First-principles data

| Compound | Space group | Theory | Result |
|---|---|---|---|
| Ti3Nb3Al2C4 | P3m1 | DFT (PBEsol) | unit-cell volume (12 atoms) 152.6 Å³ |
| NaAlP2Se6 | C2 | DFT-LDA | unit cell volume (Z = 2) 459.9 Å³ |
| GaNi6Pt5 | Immm | r2SCAN meta-GGA | unit cell volume 310.6 Å³; number of formula units Z 2 |
| La2ScLuO6 | P3m1 | SevenNet-l3i5 (machine-learned potential) | volume of the unit cell (10 atoms) 144.8 Å³; volume per atom 14.48 Å³ |
| Ag2HgSe3SnTe | Cm | r2SCAN meta-GGA | cell volume 472.2 Å³; number of formula units Z 2 |
| HfLuNbO6 | Cc | HSE06 hybrid DFT | volume of the unit cell 436.0 Å³; number of atoms in the cell 36; volume per atom 12.11 Å³ |
| O7TiW2 | Pc | r²SCAN+U+rVV10 | cell volume V 466.4 Å³; number of atoms in the cell 40 |
| marcasite-type ruthenium ditelluride | - | r2SCAN meta-GGA | unit cell volume (6 atoms) 138.8 Å³ |
| AlAuY4Zn2 | R-3m | PET-OMat-S (machine-learned potential) | volume of the unit cell (hexagonal axes, 24 atoms) 556.4 Å³; volume per atom 23.18 Å³ |
| C9H5N2NiS2 | C2/c | r²SCAN+rVV10 | unit cell volume 1920 Å³; number of formula units Z 8 |
| nickel tungsten oxide (NiWO4) | P2_12_12 | r²SCAN+U | volume of the unit cell 129.2 Å³; number of formula units Z 2 |
| C2SiZr | R3m | PET-OMat-S (machine-learned potential) | volume of the unit cell (hexagonal axes) 162.6 Å³; number of formula units Z 3; volume per atom 13.55 Å³ |
| CdSnO2 | P4/nmm | r²SCAN+rVV10 | unit cell volume (8 atoms) 126.9 Å³ |
| Ba2MoO6Sr | R-3 | HSE06 hybrid DFT | unit cell volume (hexagonal axes, Z = 3) 469.8 Å³; volume per atom 15.66 Å³ |
| AuBa3Ra2Sb3 | P6_3/mcm | r2SCAN meta-GGA | unit cell volume (18 atoms) 738.5 Å³ |
| Gd2NbO5 | P4/n | r2SCAN meta-GGA | volume of the unit cell 386.2 Å³; number of atoms in the cell 32; volume per atom 12.07 Å³ |